crystal  symmetry  functional  ε′(633 nm)  imaginary part of the dielectric function at 633 nm
Sr2Pt4InSb3  P-4m2  r2SCAN  -2.8  14
Au4AlGe  C2/c  r2SCAN  -18  21
NbCuZn  P21/m  r2SCAN  -5.5  20
MgZrPtZn  F-43m  r2SCAN  1.5  16
TaRu2P  Pnma  r2SCAN  22  32
Ta3B2P  P63/mmc  r2SCAN  6.3  19
YIn2  I41/amd  r2SCAN  -8.9  24
Sr6Pd2Au  P-31m  r2SCAN  -8.5  9.4